Compound	Symmetry	System	Method	Remark	Result
RbMn2PuI8	P-3	-	r2SCAN+U	-	⟨q_Bader⟩(Rb) 0.90 e; ⟨q_Bader⟩(Mn) 1.17 e; ⟨q_Bader⟩(Pu) 1.80 e; ⟨q_Bader⟩(I) -0.63 e
Ag3Sb deposited on InP(001)	-	-	r2SCAN with HSE06 band edges	this method failed its lab check	φBn 0.37 eV; φBp 0.96 eV
Ba5Zn2(BO3)4F2	C2/c	-	r2SCAN + spin-orbit coupling	-	r2SCAN+SOC band gap 4.33 eV
Te74Si26 glass	-	-	r2SCAN+rVV10	a learned potential made the glass; its conductivities tend to be high	minimum thermal conductivity κ_min at room temperature from the Cahill model 0.23 W m-1 K-1; Cahill–Pohl κ_min(T → ∞) 0.24 W m-1 K-1; longitudinal speed of sound 2.20 km/s; transverse acoustic velocity 1.22 km/s
ZrNiCuAl	F-43m	-	PET-OMat-S (machine-learned potential)	-	frequency of the lowest Γ-point optical mode (negative values denote imaginary frequencies) 120.9 cm⁻¹
HfCoV2Ge2	I4mm	-	PBEsol	-	volume per atom 14.7 Å³/atom
Ba2TaN3	C2/c	-	r2SCAN	-	Pugh ratio (K/G) 2.11; longitudinal wave speed cL 3.99 km/s; shear sound velocity 2.15 km/s; Debye sound velocity vD 2.40 km/s; TD 262 K; κph,min 0.62 W m-1 K-1
C16H10CuF6N2O2	P-1	-	r2SCAN+rVV10	-	magnetic moment 0.03 μB/atom
ordered Cd0.25Zn0.75Se	P-43m	-	r2SCAN	-	hull distance 14 meV/atom; cohesive energy per atom 2.76 eV atom⁻¹; crystal density 5.36 g/cc
PdAg2Zn	P4/mmm	-	r2SCAN	-	electric field gradient Vzz at Pd -4.51 ×10²¹ V/m²; palladium electric field gradient (EFG) asymmetry parameter 0.00; Pd quadrupolar coupling magnitude 72.0 MHz; Pd NQR frequency ν_NQR (highest line) 21.6 MHz; electric field gradient Vzz at Ag 5.75 ×10²¹ V/m²; silver electric field gradient (EFG) asymmetry parameter 0.86
TiPdSi2	P4/mmm	-1% biaxial strain in the (001) plane	WC	-	density of states within about 0.2 eV of the Fermi energy 0.472 states/eV per atom; ⟨vF⟩ 4.424 10⁵ m/s
Y3C2	P-3m1	-	r2SCAN+rVV10	-	average atomic basin volume of yttrium from Bader analysis 20.7 Å3; average atomic basin volume of carbon from Bader analysis 21.5 Å3
Al2O3-HfO2 glass (molar ratio 40.8:59.2)	-	-	r2SCAN+rVV10	a learned potential made the glass; this method failed its lab check; its conductivities tend to be low	κAF(100 K) 0.380 W m-1 K-1; κAF(150 K) 0.577 W m-1 K-1; κAF(200 K) 0.738 W m-1 K-1; κAF(250 K) 0.861 W m-1 K-1; κAF(400 K) 1.07 W m-1 K-1; κAF(500 K) 1.14 W m-1 K-1
tetragonal scheelite lutetium orthoniobate	-	V_O	r2SCAN with HSE06 band edges	further charges may be stable	no. of unpaired e⁻ (charge +2) 0.00; no. of unpaired e⁻ (charge +1) 1; no. of unpaired e⁻ (charge 0) 0.00
Ba2ZnSi3	Fmmm	V_Si^{0} (site 1 of 2), supercell size: 24 atoms	r2SCAN+SOC	-	density of states within about 0.4 eV of the Fermi energy 0.491 states/eV per atom
Ba2InSn2	C2/m	-	r2SCAN	-	Sn 5s electron count per atom (filled states) 1.6; mean energy of the filled tin 5s states measured from the Fermi level -7.05 eV; Sn 5p electron count per atom (filled states) 3.4; mean energy of the filled tin 5p states measured from the Fermi level -1.90 eV
MgPtIrO6	P-31c	-	HSE06	-	computed VBM–CBM gap 1.25 eV
rutile germanium oxide	-	shear strain of +3% between the [001] and [100] directions	PBEsol	-	frequency of the lowest Γ-point optical mode (negative values denote imaginary frequencies) 146.9 cm⁻¹
Y3RuSn3Ge2	P-62m	-	r2SCAN	-	volume per atom 22.4 Å³/atom
Sr2OTe	P4/nmm	-	revPBE0	-	computed minimum direct band gap 3.581 eV
ditantalum silicide	I4/mcm	In_Si, sublattice concentration 1/8	BEEF-vdW	-	substitution energy 3.63 eV
C14H9BrOS	P21	-	HSE06	-	computed minimum direct band gap 4.18 eV; computed electronic band gap Eg with SOC included 4.08 eV
D022 titanium trialuminide	-	-	SCAN	-	volume per atom 15.6 Å³/atom
Ti2SnTaO8	Cmmm	-	r2SCAN+U	-	bulk modulus K 228 GPa
Pt2MnAl	P4/mmm	-	r2SCAN	-	nearest-neighbour Pt–Al distance 2.62 Å; nearest-neighbour Pt–Mn distance 2.77 Å
C8H6EuNO8	P-1	-	r2SCAN+rVV10	-	Eu 4f electron count per atom (filled states) 6.2; DOS-weighted average of E − E_VBM over occupied Eu 4f states -0.91 eV; C 2p electron count per atom (filled states) 2.5; DOS-weighted average of E − E_VBM over occupied C 2p states -5.29 eV; O 2p electron count per atom (filled states) 4.7; DOS-weighted average of E − E_VBM over occupied O 2p states -3.15 eV
CoGe2	Fm-3m	on the lattice of CoSi2	r2SCAN	-	mean nearest-neighbour (NN) spacing 2.301 Å; mean Ge-site bond distance (CN = 4) 2.301 Å
delafossite AgScO2	R-3m	Ag on Sc's site, in equilibrium with the phases into which the crystal would decompose	r2SCAN with HSE06 band edges	-	defect formation energy E^f for a mid-gap Fermi level 0.99 eV
lithium aluminum ditelluride	I-42d	Mg_Al	r2SCAN+rVV10 with HSE06 band edges	further charges may be stable	no. of unpaired e⁻ (charge 0) 1; no. of unpaired e⁻ (charge -1) 0.00
Rb4CuHg3F12	I4/mmm	-	r2SCAN+U	-	site-projected magnetic moment of Cu 0.79 μ_B
GaAl2N3	Cc	N_Ga	HSE06	-	(2+/+) charge transition level above the VBM 1.23 eV; (2+/+) charge transition level below the CBM 3.33 eV; (+/0) charge transition level above the VBM 2.06 eV; donor ionization energy (+/0) 2.50 eV; acceptor ionization energy (0/-) 2.64 eV; (0/-) charge transition level below the CBM 1.93 eV
Ba2Au3Ge	Pmm2	-	PBEsol	-	frequency of the lowest Γ-point optical mode (negative values denote imaginary frequencies) 46.20 cm⁻¹